Calculated properties

FeZrPb<sub>2</sub>O<sub>6</sub> in No. 225 | revPBE (remark: another spin order may be lower) | magnetic moment: 2.0 μB per formula unit
Pt<sub>3</sub>V in No. 194 | LDA (remark: doubtful: the run may have ended in a false, metastable or unconverged electronic or spin state) | net moment per formula unit: 0.00 μB
CuGdSrTeS<sub>2</sub> in No. 63 | r²SCAN+rVV10 | M<sub>tot</sub>: 0.00 μB per formula unit
Pt<sub>4</sub>Ti<sub>3</sub>As<sub>4</sub> in No. 215 | r2SCAN | net moment: 0.00 μB/formula unit